First-principles data

CaFe₃Si₂ (space group #194) by r²SCAN => E_hull 16 meV per atom, E_coh per atom 4.57 eV per atom, density of states at the Fermi energy 0.46 per eV per atom, γ_band 6.54 mJ/(mol K²), volumetric mass density 4.65 g/cc